Task: estimate the PBEsol result for NbYO4 (space group P21/c).
Answer: unit cell volume (12 atoms) 155.4 Å³